## Li2BeSi (space group P63/mmc), element: Li
DFT-r2SCAN results
binding energy of the most weakly bound Li atom: 1.39 eV
Li extraction potential at the weakest-binding occupied site: 1.39 V
partial atomic volume of the most easily extracted lithium atom: 2.1 Å^3
change in total magnetization of the cell upon extraction of one lithium atom: 0.00 μB